DFT results

With r²SCAN, we obtain for KRhSnO4 in #74 an effective mass of electrons along the crystallographic c axis of 0.72 mₑ, an electron effective mass along a of 1.1 mₑ and a conduction-band effective mass along b of 1.2 mₑ.